According to PW91, CoRuSi2 [P4/mmm, tetragonal] (under 3 GPa) has a density of states within about 0.2 eV of the Fermi level of 0.480 states/eV per atom.

According to LDA, cubic niobium monocarbide (biaxially strained by +1.6% in the (111) plane) has a density of states within about 0.2 eV of the Fermi level of 0.368 states/eV per atom, a mean Fermi velocity of 7.956 10⁵ m/s, a Drude plasma energy (mean over directions) of 7.443 eV, a Drude plasma energy (in the basal plane) of 7.380 eV, a Drude plasma energy (along c) of 7.569 eV and a resistivity times mean free path, ρλ (mean over directions) of 7.176 10⁻¹⁶ Ω m².

According to LDA, Pb2Ni3O2 [R-3m, rhombohedral] has a density of states within about 0.2 eV of the Fermi level of 0.426 states/eV per atom.

At the r2SCAN level, B2 MgY [Pm-3m] shows a density of states within about 0.2 eV of the Fermi level of 1.147 states/eV per atom, a mean Fermi velocity of 3.538 10⁵ m/s, a Drude plasma energy (mean over directions) of 4.175 eV and a resistivity times mean free path, ρλ (mean over directions) of 11.72 10⁻¹⁶ Ω m².

At the WC level, PbNa [P4/mmm, tetragonal] shows a density of states within about 0.2 eV of the Fermi level of 0.443 states/eV per atom and a mean Fermi velocity of 10.65 10⁵ m/s.

At the PBEsol level, rutile VO2 [P42/mnm] (-1% uniaxial strain along [001]) shows a density of states within about 0.2 eV of the Fermi level of 0.514 states/eV per atom, a spin polarisation near the Fermi level of 74.62 %, a largest spin moment on one atom of 0.989 μB, an energy relative to the unstrained cell of 1.124 meV/atom and a uniaxial stress, positive in tension of -3.428 GPa.

At the PBE level, TiMoN [R3m] shows a density of states within about 0.2 eV of the Fermi level of 0.545 states/eV per atom and a mean Fermi velocity of 3.769 10⁵ m/s.

According to PBE, a (0001) film of Co (about 14 Å thick, with Rh for the outermost Co) has a density of states within about 0.2 eV of the Fermi level of 1.080 states/eV per atom, a spin polarisation near the Fermi level of -36.92 % and a largest spin moment on one atom of 1.832 μB.

According to PBEsol, V2C [P-3m1] (on the lattice of Nb2C) has a density of states within about 0.2 eV of the Fermi level of 0.840 states/eV per atom, a mean Fermi velocity of 1.864 10⁵ m/s, a Drude plasma energy (mean over directions) of 2.282 eV, a Drude plasma energy (in the basal plane) of 2.382 eV, a Drude plasma energy (along c) of 2.068 eV and a resistivity times mean free path, ρλ (mean over directions) of 20.94 10⁻¹⁶ Ω m².

At the PBE level, a two-dimensional structure of SnHfSe4 (using the HfSnS4 cell parameters) shows a density of states within about 0.2 eV of the Fermi level of 0.198 states/eV per atom.

At the LDA level, SnAuLi2 [F-43m, cubic] shows a density of states within about 0.2 eV of the Fermi level of 0.241 states/eV per atom and a mean Fermi velocity of 10.86 10⁵ m/s.

According to PBEsol, IrSe2 [P42/mnm] has a density of states within about 0.2 eV of the Fermi level of 1.093 states/eV per atom.

According to rev-vdW-DF2, D022 NbAl3 [I4/mmm] has a density of states within about 0.2 eV of the Fermi level of 0.132 states/eV per atom.

According to optB88-vdW, NbTaSi4 [P4/mmm, tetragonal] has a density of states within about 0.2 eV of the Fermi level of 0.283 states/eV per atom.

At the r2SCAN level, β-cobalt aluminide (under 15 GPa) shows a density of states within about 0.2 eV of the Fermi level of 0.311 states/eV per atom, a mean Fermi velocity of 3.596 10⁵ m/s, a Drude plasma energy (mean over directions) of 3.931 eV and a resistivity times mean free path, ρλ (mean over directions) of 19.22 10⁻¹⁶ Ω m².

According to PBEsol, WMo5Pt2 [P-4m2] has a density of states within about 0.2 eV of the Fermi level of 0.911 states/eV per atom, a shear modulus (Hill average) of 99.28 GPa, a Young's modulus (Hill average) of 267.9 GPa, an elastic constant C11 of 544.5 GPa, an elastic constant C12 of 172.7 GPa and an elastic constant C13 of 169.4 GPa.